Computed values

harmonic phonons in HSE06+D3 (as a correction to r²SCAN+rVV10's) predicts that β-antimony(III) oxide (Sb2O3) has a high-to-low edge ratio of the lowest-lying vibrational band gap with the HSE06 hybrid functional (1 for a gapless spectrum) of 1, a ZPE (HSE06) of 60.0 meV atom⁻¹, a vibrational entropy at 298 K (HSE06) of 122.0 J/(mol K) and a heat capacity at 298 K in the harmonic approximation (HSE06) of 98.5 J/(mol K). Measurements on Sb2O3 (Pccn) find a standard entropy of 123 J/(mol K) (valentinite, 298.15 K) and a heat capacity of 24.23 cal/(mol K) (orthorhombic, 298 K).

r2SCAN gives the strontium rhodium palladium germanide SrRhPdGe2 (I-4m2) a formation energy relative to the convex hull of 43 meV atom⁻¹, an E_coh per atom of 4.57 eV atom⁻¹, a DOS(EF) of 0.61 per eV per atom, a γ_band of 7.20 mJ/(mol K²) and a D_calc of 7.56 g/cm^3.

r2SCAN gives the barium lanthanum cobalt sulfide BaLa2CoS5 (I4/mcm) a S_vib(50 K) of 36.9 J/(mol K), a S_vib(100 K) of 112.5 J/(mol K), a S_vib(200 K) of 232.2 J/(mol K), a S_vib(298 K) of 313.2 J/(mol K), a S_vib(600 K) of 464.4 J/(mol K) and a S_vib(1000 K) of 577.8 J/(mol K).

PBEsol+DMFT gives the hafnium molybdenum nitride HfMoN (P4/nmm) an electronic specific heat coefficient of 2.613 mJ/(mol K²).

r2SCAN predicts that Y5PdAl4 (P4/mmm) has a formation energy relative to the convex hull of 41 meV atom⁻¹, an E_coh per atom of 4.44 eV atom⁻¹, a DOS(EF) of 0.34 per eV per atom, a γ_band of 8.1 mJ/(mol K²) and a D_calc of 4.76 g/cm^3.

r2SCAN gives the Mg-Pd-Al compound Mg5PdAl (P4/mmm) a formation energy relative to the convex hull of 71 meV atom⁻¹, an E_coh per atom of 2.54 eV atom⁻¹, a DOS(EF) of 0.34 per eV per atom, a γ_band of 5.60 mJ/(mol K²) and a D_calc of 2.97 g/cm^3.

r2SCAN gives the Ba-Au-Ga-Sn compound Ba2Au4Ga3Sn (P-4m2) a formation energy relative to the convex hull of 3 meV atom⁻¹, an E_coh per atom of 3.58 eV atom⁻¹, a DOS(EF) of 0.56 per eV per atom, a γ_band of 13.3 mJ/(mol K²), a D_calc of 9.75 g/cm^3 and a formation energy with SOC of -0.639 eV atom⁻¹.

PBEsol+DMFT predicts that the iron nickel silicide Fe3NiSi4 (R3) (pressure: 7.5 GPa) has an electronic specific heat coefficient of 32.728 mJ/(mol K²).

r²SCAN, harmonic predicts that the yttrium silicide Y8Si11 (Imm2) has a vibrational contribution to the entropy at 298 K using the r²SCAN functional of 519 J/(mol K), a r2SCAN maximum zone-center phonon frequency without the nonanalytic correction of 438 cm^-1, a softest unstable phonon frequency calculated with the r2SCAN functional (negative, or 0 if there is none) of 0 cm^-1, a lowest zone-centre optical mode frequency calculated with r2SCAN (negative if imaginary) of 75 cm^-1, an average phonon frequency (r2SCAN) of 219 cm^-1 and a zero-point energy (r2SCAN) of 40.8 meV atom⁻¹.

r2SCAN gives B2 CoGa (pressure: 6 GPa) an orientation-averaged linear thermal expansion coefficient αL(300 K) of 9.742 ×10⁻⁶ K⁻¹, a Grüneisen constant γ at room temperature of 1.948, an isobaric heat capacity Cp at room temperature of 47.14 J/(mol K) and an entropy at 298.15 K of 54.38 J/(mol K).

r2SCAN gives the zirconium palladium carbide Zr4PdC2 (Cmcm) a formation energy relative to the convex hull of 40 meV atom⁻¹, an E_coh per atom of 6.80 eV atom⁻¹, a DOS(EF) of 0.50 per eV per atom, a γ_band of 8.26 mJ/(mol K²) and a D_calc of 7.14 g/cm^3.

r²SCAN+rVV10 predicts that Nb4SiTe4 (Pbam) has a formation energy relative to the convex hull of 0.0 meV atom⁻¹, an E_coh per atom of 5.37 eV atom⁻¹, a DOS(EF) of 0.13 per eV per atom, a γ_band of 2.61 mJ/(mol K²), a D_calc of 6.39 g/cm^3 and a formation energy with SOC of -0.706 eV atom⁻¹.